crystal; method; volume of the unit cell [Å³]; number of formula units Z
C49 titanium disilicide; DFT-LDA; 163.0; 4